Task: estimate the r²SCAN result for Ba2N3V in Cmcm, #63.
Answer: formation energy from the elements -1.23 eV atom⁻¹

Task: estimate the r²SCAN result for Sr2Sn3O8 in C2/m.
Answer: formation energy from the elements -2.32 eV atom⁻¹